{"compound": "HfSeS", "space_group": "P2_1/m, monoclinic", "system": "absolute temperature 300 K", "method": "r2SCAN+rVV10", "phonon frequency below which 50% of the heat is carried [cm-1]": 41, "phonon frequency below which 90% of the heat is carried [cm-1]": 104}
{"compound": "KTaO3/K0.5Ag0.5Ta0.75Nb0.25O3 heterostructure (substrate: La0.5Y0.5ScO3(001))", "method": "a dielectric-dependent hybrid+SOC", "remark": "this method failed a lab check: barrier for electrons", "conduction band offset (second layer relative to the first layer) [eV]": -0.231}